First-principles data

| formula | space group | system | method | result |
|---|---|---|---|---|
| ZnMoN2 | P63mc | - | r²SCAN | cell volume per atom 10.5 Å3/atom |
| C₆H₁₂MnN₈O₄ | #2 | - | r2SCAN+rVV10 | F_vib including zero-point energy at 50 K 192 meV atom⁻¹; F_vib including zero-point energy at 100 K 191 meV atom⁻¹; F_vib including zero-point energy at 200 K 185 meV atom⁻¹; F_vib including zero-point energy at 298 K 174 meV atom⁻¹; F_vib including zero-point energy at 600 K 120 meV atom⁻¹; F_vib including zero-point energy at 1000 K 8 meV atom⁻¹ |
| silver copper aluminum oxide AgCuAl₂O₄ | #187 | hole carriers | HSE06 + spin-orbit coupling | thermoelectric power (TEP) at 900 K with doping of 1e+18 per cubic centimetre 843 μV/K; thermoelectric power (TEP) at 900 K with doping of 1e+19 per cubic centimetre 644 μV/K; thermoelectric power (TEP) at 900 K with doping of 1e+20 per cubic centimetre 446 μV/K; thermoelectric power (TEP) at 900 K with doping of 1e+21 per cubic centimetre 243 μV/K |
| intermetallic V₂Rh₃Pd | #65 | - | r²SCAN | V magnetic moment 0.91 Bohr magnetons; Pd magnetic moment -0.06 Bohr magnetons |